First-principles data

CaMn2Sb2 (space group P-3m1) was studied in r2SCAN meta-GGA, where its formation energy equals -0.64 eV atom⁻¹.
Within r²SCAN+U, Ni2Fe5OsO12 (space group R32) is found to have a maximum local magnetic moment of 3.92 μ_B.
Within DFT (PBE), Ge5C3 (space group P-43m) is found to have a Voigt–Reuss–Hill shear modulus of 93.59 GPa, a VRH-averaged elastic modulus E of 224.4 GPa, a highest zone-center phonon frequency of the computed cell of 593.1 1/cm, an alloy formation energy referenced to the Fd-3m phases of germanium and carbon of 602.5 meV atom⁻¹, a Poisson's ratio (Hill) of 0.199 and an empirical Vickers hardness estimate of 14.13 GPa.
ordered Mg0.5Cd0.5F2 (space group I41/a) was studied in r2SCAN meta-GGA, where its density equals 4.87 g cm⁻³, its energy relative to the most stable decomposition products equals 65 meV atom⁻¹ and its cohesive energy per atom equals 4.14 eV atom⁻¹.
An isolated sheet of Sb2SeTe2 was studied in LAK, where its valence band maximum below the vacuum level equals 4.84 eV.
Within r2SCAN meta-GGA, Li2NiGa (space group F-43m) is found to have an electrical resistivity of a square nanowire 8 nm wide at 300 K (r2SCAN) of 19.1 μΩ cm.
Within DFT (PBE), Na8SO3 (space group Pm-3m) is found to have a static dielectric constant ε0 of 8.8.
Within r²SCAN+rVV10, 1T-SiTe2 (space group P-3m1) is found to have a magnetization M of 0.00 μB per atom.
zincblende Sn0.5Si0.5 was studied in PET-OMAD-S (machine-learned potential), where its volume per atom equals 26.9 Å^3/atom.
YScGeH (space group I4/mmm) was studied in r2SCAN meta-GGA, where its magnetization M equals 0.00 μB per atom.
Y2ZnN2S (space group R-3m) was studied in DFT (PBEsol), where its volume per atom equals 17.7 Å^3/atom.
ordered CsBr0.5Cl0.5 (space group R-3m) was studied in r2SCAN meta-GGA, where its density equals 3.45 g cm⁻³, its energy relative to the most stable decomposition products equals 7 meV atom⁻¹ and its cohesive energy per atom equals 3.13 eV atom⁻¹.
TlGaCr2O8 (space group C2/m) was studied in r2SCAN meta-GGA, where its density equals 4.61 g cm⁻³, its energy relative to the most stable decomposition products equals -29 meV atom⁻¹ and its cohesive energy per atom equals 4.67 eV atom⁻¹.
AlTaO4 (aluminum tantalate) (space group P2/c) was studied in DD-r²SCANH with spin-orbit coupling, where its energy by which the lowest direct gap exceeds the band gap with the DD-r2SCANH functional equals 0.25 eV.
Within r2SCAN meta-GGA, CsSbF6 (cesium hexafluoroantimonate) (space group R-3) (using the CsBrF6 cell parameters) is found to have an electron effective mass m* of 0.86 mₑ.
Within HSE06 hybrid DFT, Rb2NaCrF5 (space group P4/mmm) is found to have a magnetization M of 0.00 μB per atom.